Simulation summary

- TiTa3V8 (space group P3m1): DFT (r2SCAN) stiffness matrix element C11 243 GPa, stiffness matrix element C12 182 GPa, stiffness matrix element C13 160 GPa, stiffness matrix element C33 274 GPa, stiffness matrix element C44 32.5 GPa, stiffness matrix element C14 -1.7 GPa
- BiSc3S6 (space group P21/m), (20-1) surface: DFT (r2SCAN) VBM depth below vacuum 5.4 eV